DFT results

[r2SCAN] GaCmTeO6 (space group P-31c): separation of the two highest valence bands in the VBM spin channel = 0.00 eV